First-principles data

PET-OMat-S (machine-learned potential) predicts that Fe4Nb (space group I4/mmm) has a softest optical mode frequency at q = 0 (negative if unstable) of 132.1 cm⁻¹.

DFT (r2SCAN) predicts that Ga2Ti6C (space group P4/mmm) (+2% uniaxial strain along [001], other dimensions held) has a density of states within about 0.2 eV of the Fermi energy of 0.969 states/eV per atom, an E_strain of 3.767 meV/atom and a uniaxial stress (+ tensile, − compressive) of 3.838 GPa.

r²SCAN+rVV10 predicts that C13H14N6O2 (space group P-1) has an electron effective mass m* of 5.30 m_0.

PET-OMat-S (machine-learned potential) predicts that TaZr2C2 (space group C2/c) (remark: without LO-TO splitting) has a highest Γ-point phonon frequency of 636 cm⁻¹.

DFT (r2SCAN) predicts that NdNi2In (space group Pmma) has a Drude plasma frequency of 3.7 eV, a Fermi-surface rms of the electron group velocity of 0.45 ×10⁶ m/s, an electron–phonon coupling-weighted log-average phonon energy ħω_log of 12 meV, a ħω̄_2 of 15 meV, an EPC constant λ × second moment of the phonon energy ⟨ω²⟩ of 63 meV² and a λ-weighted median phonon energy of 13 meV.

r²SCAN+SOC predicts that a substitutional Ga impurity at the Zn site (GaZn) in Zn2La13 (space group P-1) (1 in 4) (remark: doubtful: it includes the strain energy of another functional's geometry) has a substitution energy of -0.62 eV.

r²SCAN+rVV10 with HSE06 band edges gives TiO2(100) [P4_2/mnm] deposited on cubic GaN(100) a VBO (TiO2 relative to GaN) of -0.24 eV and a CBO (TiO2 relative to GaN) of 0.13 eV. In the lab, the interface of GaN with TiO2 shows a valence band offset of 0.09 eV (GaN's edge is the higher, oxidised Ti film, XPS) and a conduction band offset of 0.34 eV (GaN's edge is the higher, oxidised Ti film, XPS).

DFT (PBEsol) predicts that Bi2CsF7 (space group Cmmm) (+1.5% uniaxial strain along [001]) has a softest optical mode frequency at q = 0 (negative if unstable) of -56.35 cm⁻¹.

DFT (r2SCAN) predicts that In2HgGeAs4 (space group I-4) has a modulus of elasticity in shear of 29 GPa and a tensile modulus of 75 GPa.

r²SCAN+D3(BJ) gives Zr2SSeTe2 (space group P3m1) (at 1 GPa) (remark: without LO-TO splitting) a highest Γ-point phonon frequency of 294 cm⁻¹.

r²SCAN+rVV10 gives SrCsI3 (space group Cmcm) a net magnetic moment μ of 0.00 μB per atom.

DFT (r2SCAN) gives Sn4ZnIr3Ba2 (space group P-4m2) a volume per atom of 23.8 Å^3/atom.

r²SCAN+rVV10 gives C9H11ClFNPd (space group P-1) a hull distance of 219 meV/atom, a crystal binding energy relative to isolated atoms of 4.62 eV/atom and a mass density of 2.09 g cm⁻³.

rev-vdW-DF2 gives Cs4Ba3BiC4O12SeF3 (space group Pmm2) a ΔH_f of -2.21 eV/atom.

DFT (r2SCAN) predicts that RhCrHf2 (space group P4/mmm) has a magnitude of the Cr quadrupole coupling constant of 10.1 MHz, a highest ν_NQR(Cr) of 5.07 MHz, a V_zz at the Rh nucleus of -6.57 ×10²¹ V/m² and a Rh-site field-gradient asymmetry parameter of 0.00.

r²SCAN+rVV10 gives Bi2Mn2Ca (space group P-3m1) an energy offset ΔE to the next same-spin valence band of 0.00 eV.

r²SCAN+D3(BJ)-ATM gives SnMg2GeN4 (space group Pmn2_1) (-1.5% uniaxial strain along [100]) an average high-frequency dielectric constant of 5.078 and an orientationally averaged refractive index in the long-wavelength limit of 2.253.

SevenNet-l3i5 (machine-learned potential) gives In4Ba3O9 (space group R32) a G_H of 41.28 GPa, a modulus of elasticity (Hill average) of 109.3 GPa, an elastic tensor component C11 of 179.5 GPa, an elastic tensor component C12 of 80.80 GPa, an elastic tensor component C13 of 52.07 GPa and an elastic tensor component C33 of 206.0 GPa.

r²SCAN+rVV10 gives Sn2CuBaSe4 (space group Cmcm) a bare conduction-electron plasma energy E_p of 2.27 eV, an unscreened plasma energy (minimum over polarisation directions) of 1.91 eV, a lowest plasmon energy ħω_pl of 13.59 eV, a solar energy absorption of an opaque layer of 65 %, a VLT (10 nm film) of 42 % and a hyperbolic bandwidth of 0.00 eV.

r²SCAN+rVV10 predicts that ZrCsPS5 (space group P-1) has a hull distance of 0.0 meV/atom, a crystal binding energy relative to isolated atoms of 4.43 eV/atom and a mass density of 3.13 g cm⁻³.

DFT (r2SCAN) predicts that Sn4MgSc (space group I4/mcm) has a magnitude of the Mg quadrupole coupling constant of 2.07 MHz, a highest ν_NQR(Mg) of 0.621 MHz, a V_zz at the Sn nucleus of 11.6 ×10²¹ V/m² and a Sn-site field-gradient asymmetry parameter of 0.12.

DFT (r2SCAN) gives HgHf2 (space group I4/mmm) a N(E_F) including spin-orbit coupling of 0.68 per eV per atom.

DFT (r2SCAN) predicts that Ga2CuTi3 (space group Cmmm) has a bulk modulus of 126 GPa.

PBE0-1/3+SOC predicts that Cu2GeSTeSe (space group P21) has a computed electronic band gap of 2.20 eV.

HSE06 + spin-orbit coupling predicts that In0.4375Al0.5625P/AlAs0.6875P0.3125 on GaAs(001) has a VBO (In0.4375Al0.5625P relative to AlAs0.6875P0.3125) of -0.157 eV, a computed band gap of In0.4375Al0.5625P of 2.177 eV and a computed band gap of AlAs0.6875P0.3125 of 1.930 eV.

r²SCAN+U gives TaNiSr4O8 (space group Cmmm) an avg. Bader charge (Sr) of 1.60 e, an avg. Bader charge (Ni) of 1.47 e, an avg. Bader charge (Ta) of 2.93 e and an avg. Bader charge (O) of -1.35 e.

hybrid DFT (HSE06) gives Pb2GeTe2F2 (space group P-4m2) (remark: without LO-TO splitting) a highest Γ-point phonon frequency of 230 cm⁻¹.

DFT (r2SCAN) gives Ag3O (space group P-31m) a bulk-to-shear modulus ratio of 3.60, a speed of sound (longitudinal) of 4.09 km s⁻¹, a speed of sound (transverse waves) of 1.84 km s⁻¹, a v_m of 2.08 km s⁻¹, a Debye temp. of 250 K and a minimal lattice thermal conductivity (k_min) of 0.70 W/m-K.

DFT (r2SCAN) gives cubic CsMgPO4·6H2O a modulus of elasticity in shear of 1.5 GPa, a tensile modulus of 4.4 GPa, a lateral contraction ratio ν of 0.49, a mass density of 2.38 g cm⁻³, an inverse volume compressibility of 49.7 GPa and a universal anisotropy of 2.6. In the lab, CsMgPO4(H2O)6 (phase not stated) shows a density of 2.43 g/cm³ (298.55 K).

DFT (r2SCAN) predicts that the 99Ru Mössbauer spectrum of Ru6Ti5Sb (space group Immm) has a mean IS (vs. metallic Ru) of -0.17 mm/s.

DFT (r2SCAN) predicts that PbCdC2O6 (space group R-3) has a m_h* (ab plane) of 2.7 m_0 and a c-axis hole effective mass of 2.2 m_0.

r²SCAN+rVV10 gives Cm2SBr4 (space group C2/c) a hull distance of 7 meV/atom, a crystal binding energy relative to isolated atoms of 4.58 eV/atom, a mass density of 7.39 g cm⁻³, a net magnetic moment of 0.00 μB per formula unit and a SOC-corrected formation energy of -2.080 eV/atom.